Calculated properties

* InSc4N5 [I4/m], -1.5% biaxial strain in the (001) plane: DFT-r2SCAN hole conductivity effective mass (directional harmonic mean) 0.464 m_e, strain energy 7.559 meV/atom, half-trace of the in-plane stress tensor (compression negative) -6.822 GPa
* AgZn4 [I4/mmm], (101) surface, 8.2 Å film: DFT-HSE06 computed band-gap energy 0.00 eV
* KCoSnO4 [P2/m]: r2SCAN+U shifted to the HSE06 gap direct absorption onset at α = 1 μm⁻¹ 4.59 eV, computed absorption onset relative to the band gap 0.36 eV, direct absorption onset at α = 10 μm⁻¹ 4.72 eV, direct absorption coefficient at 589 nm 0.00 per μm, η_max of an ideal 0.5 μm thick solar cell (direct transitions only) 0.0 %
* LaOsO5 [C2/c]: DFT-r2SCAN VB1–VB2 splitting in the spin channel of the VBM 0.98 eV
* Ba2In3Sn [Cm, monoclinic]: DFT-r2SCAN imaginary dielectric function ε2 (interband only) at 0.5 eV 35, imaginary dielectric function ε2 (interband only) at 0.75 eV 28, imaginary dielectric function ε2 (interband only) at 1 eV 24, imaginary dielectric function ε2 (interband only) at 1.25 eV 21, imaginary dielectric function ε2 (interband only) at 1.5 eV 21, imaginary dielectric function ε2 (interband only) at 2 eV 22
* IrSn/In2AsP(001) metal-semiconductor junction: r2SCAN with HSE06 band edges (remark: this method failed its lab check) n-type SBH -0.01 eV, p-type SBH 0.76 eV
* C10H8CdCl2N2 [Pban]: r2SCAN+rVV10 electric field gradient Vzz at Cl -6.31 ×10²¹ V/m², asymmetry parameter of the electric field gradient at Cl 0.01, absolute value of eQV_zz/h at the chlorine nucleus 12.5 MHz, position of the highest-frequency peak in the chlorine NQR spectrum 6.23 MHz
* K2CuBr2Cl [Cmcm, orthorhombic]: r2SCAN+rVV10 shifted to the HSE06 gap refractive index along the a axis at 589 nm 1.75, RI at 589 nm (along b) 1.72, refractive index at 589 nm for light polarized along c 1.70
* Ta5Pt [Cmmm, orthorhombic]: MACE-MPA-0 (machine-learned potential) polycrystalline shear modulus in the Voigt-Reuss-Hill approximation 61.14 GPa, VRH Young's modulus 168.2 GPa, VRH Poisson's ratio 0.375, longitudinal acoustic velocity (polycrystalline average) 4.226 km/s, aggregate shear-wave velocity VS 1.890 km/s, Debye characteristic temperature from elastic data 243.2 K
* PtGeO4 [C2/m, monoclinic]: r2SCAN+rVV10 effective mass mn* for electrons 4° away from the c axis 0.37 m_e, me* along b 0.89 m_e, effective electron mass at 4° to the a* axis 2.2 m_e
* VAl [Cmmm, orthorhombic]: DFT-PBEsol aggregate shear-wave velocity VS 4.266 km/s, Debye characteristic temperature from elastic data 588.2 K
* InPuCl5 [P1, triclinic]: r2SCAN+U energy above the convex hull 91 meV/atom, mass density 4.33 g/cm³
* β-SnSe [Cmcm, orthorhombic]: r2SCAN+SOC (remark: The undoped crystal's own electrons and holes change the coefficient by 10 μV/K or more up to 10¹⁸ per cm³ at 600 K and up to 10¹⁹ at 900 K, and the second set's often at heavier doping and lower temperature too. Those values hang on the gap, and on giving electrons and holes the same relaxation time. r2SCAN usually makes a gap too narrow. HSE06 gives these bands a gap of 0.45 eV) intrinsic Seebeck coefficient along the a axis at 300 K 553 μV/K, intrinsic Seebeck coefficient along the a axis at 600 K 380 μV/K, intrinsic Seebeck coefficient along the a axis at 900 K 295 μV/K, thermopower S (undoped, b direction, 300 K) -532 μV/K, thermopower S (undoped, b direction, 600 K) -373 μV/K, thermopower S (undoped, b direction, 900 K) -316 μV/K
* DyCl3(010)/Ge2Sb2Te5(0001) interface: r2SCAN+rVV10 ideal work of separation (W_sep) 0.202 J/m², d_min (film–substrate) 3.76 angstrom, interface dipole potential step ΔV -0.0837 eV
* Sr2PtCu3Sn4 [P-4m2, tetragonal]: DFT-r2SCAN plasma frequency ωp 5.17 eV, rms Fermi velocity ⟨v_F²⟩^(1/2) 7.52 ×10⁵ m/s, ρ·λ 14.5 ×10⁻¹⁶ Ω m², lowest plasma frequency ωp 3.09 eV, ωp,max 5.94 eV, product of bulk resistivity and mean free path (ρ0λ) along the optimal axis 11.2 ×10⁻¹⁶ Ω m²
* La3Pd6Cu2 [Im-3m]: DFT-r2SCAN bulk modulus B0 91 GPa
* RbAlPH [P63mc, hexagonal], (0001) biaxial strain, ε = +3%: DFT-PBEsol lowest zone-center optical phonon frequency (negative if imaginary) 62.03 cm-1
* ordered Sn0.2Ge0.8 [R3m, rhombohedral]: DFT-PBEsol Debye characteristic temperature from elastic data 291.5 K
* Pd4PtAg [Fddd, orthorhombic]: DFT-r2SCAN elastic stiffness constant C44 85.7 GPa, elastic stiffness constant C55 33.6 GPa, elastic stiffness constant C66 86.3 GPa
* In7Sn2 [P-31m, trigonal]: DFT-r2SCAN (remark: doubtful) D(E) averaged from about 0.2 eV below to about 0.2 eV above EF 0.440 states/eV per atom
* Ag3Al2GaSe6 [P31m, trigonal]: DFT-PBEsol longitudinal acoustic velocity (polycrystalline average) 4.094 km/s, aggregate shear-wave velocity VS 1.944 km/s, Debye characteristic temperature from elastic data 236.0 K
* K3VO3S [P21/m, monoclinic]: DFT-r2SCAN average K vibrational frequency ωav 122 cm-1, average V vibrational frequency ωav 393 cm-1, average O vibrational frequency ωav 390 cm-1, average S vibrational frequency ωav 199 cm-1
* Ta2Nb2In [I4/mmm]: linear response in r2SCAN dimensionless e-ph coupling constant 0.57
* ordered Sc0.25Ga0.75N [Cm, monoclinic], 600 K: DFT-r2SCAN phonon thermal conductivity 28 W/(m K), kL (no isotope scattering) 29 W/(m K), phonon thermal conductivity κph in grains of size 100 nm 17 W/(m K), phonon thermal diffusivity Dph 9.2 mm²/s, volumetric specific heat at constant volume 3.11 MJ/(m³ K), heat-capacity-weighted mean anharmonic linewidth relative to frequency (%) 0.98